We ran r²SCAN with spin–orbit coupling on holes in Mg3Sb2 [P-3m1] (remark: The undoped crystal's own electrons and holes change the coefficient by 10 μV/K or more up to 10¹⁸ per cm³ at 600 K and up to 10¹⁹ at 900 K, and the second set's often at heavier doping and lower temperature too. Those values, of which some even have their sign reversed, hang on the gap, and on giving electrons and holes the same relaxation time. r2SCAN usually makes a gap too narrow. HSE06 gives these bands a gap of 0.48 eV) and found that its maximum S²σ/τ at 300 K is 3.7 ×10¹⁰ W/(m K² s), its maximum S²σ/τ at 600 K is 10 ×10¹⁰ W/(m K² s) and its maximum S²σ/τ at 900 K is 23 ×10¹⁰ W/(m K² s).
We ran r²SCAN with spin–orbit coupling on holes in hexagonal Ba3As2P [P-62m, no. 189] (remark: The undoped crystal's own electrons and holes change the coefficient by 10 μV/K or more up to 10¹⁸ per cm³ at 600 K and up to 10²⁰ at 900 K, and the second set's often at heavier doping and lower temperature too. Those values, of which some even have their sign reversed, hang on the gap, and on giving electrons and holes the same relaxation time. r2SCAN usually makes a gap too narrow. HSE06 gives these bands a gap of 0.91 eV) and found that its maximum S²σ/τ at 300 K for abs(S) ≥ 100 μV/K is 6.1 ×10¹⁰ W/(m K² s).
When holes in half-Heusler NbRuSb [F-43m] is calculated with r²SCAN with spin–orbit coupling (remark: The undoped crystal's own electrons and holes change the coefficient by 10 μV/K or more up to 10¹⁸ per cm³ at 600 K and up to 10¹⁹ at 900 K, and the second set's often at heavier doping and lower temperature too. Those values, of which some even have their sign reversed, hang on the gap, and on giving electrons and holes the same relaxation time. HSE06 gives these bands a gap of 1.00 eV), the maximum S²σ/τ at 300 K is 27 ×10¹⁰ W/(m K² s), the maximum S²σ/τ at 600 K is 76 ×10¹⁰ W/(m K² s) and the maximum S²σ/τ at 900 K is 130 ×10¹⁰ W/(m K² s).
We ran HSE06 with spin–orbit coupling on electrons in IrPTe [P213] and found that its maximum S²σ/τ at 300 K is 3.1 ×10¹⁰ W/(m K² s), its maximum S²σ/τ at 600 K is 8.4 ×10¹⁰ W/(m K² s) and its maximum S²σ/τ at 900 K is 20 ×10¹⁰ W/(m K² s).
When electrons in orthorhombic CdHgSe2 [Pmn21, no. 31] is calculated with r²SCAN with spin–orbit coupling (remark: The undoped crystal's own electrons and holes change the coefficient by 10 μV/K or more up to 10¹⁸ per cm³ at 600 K and up to 10¹⁹ at 900 K, and the second set's often at heavier doping and lower temperature too. Those values hang on the gap, and on giving electrons and holes the same relaxation time. r2SCAN usually makes a gap too narrow. HSE06 gives these bands a gap of 0.56 eV), the maximum S²σ/τ at 600 K for abs(S) ≥ 100 μV/K is 1.8 ×10¹⁰ W/(m K² s) and the maximum S²σ/τ at 900 K for abs(S) ≥ 100 μV/K is 3.6 ×10¹⁰ W/(m K² s).
We ran HSE06 with spin–orbit coupling on holes in orthorhombic SnInAuSe3 [Cmcm, no. 63] and found that its maximum S²σ/τ at 300 K is 5.2 ×10¹⁰ W/(m K² s), its maximum S²σ/τ at 600 K is 14 ×10¹⁰ W/(m K² s) and its maximum S²σ/τ at 900 K is 20 ×10¹⁰ W/(m K² s).
When electrons in tetragonal SrLiN [P42/mmc, no. 131] is calculated with r²SCAN with spin–orbit coupling (remark: The undoped crystal's own electrons and holes change the coefficient by 10 μV/K or more up to 10¹⁸ per cm³ at 900 K, and the second set's often at heavier doping and lower temperature too. Those values hang on the gap, and on giving electrons and holes the same relaxation time. r2SCAN usually makes a gap too narrow. HSE06 gives these bands a gap of 1.14 eV), the maximum S²σ/τ at 300 K is 2.2 ×10¹⁰ W/(m K² s), the maximum S²σ/τ at 600 K is 6.0 ×10¹⁰ W/(m K² s) and the maximum S²σ/τ at 900 K is 11 ×10¹⁰ W/(m K² s).
When electrons in orthorhombic ZnBaOSe [Cmcm, no. 63] is calculated with HSE06 with spin–orbit coupling, the maximum S²σ/τ at 300 K is 5.1 ×10¹⁰ W/(m K² s), the maximum S²σ/τ at 600 K is 15 ×10¹⁰ W/(m K² s) and the maximum S²σ/τ at 900 K is 26 ×10¹⁰ W/(m K² s).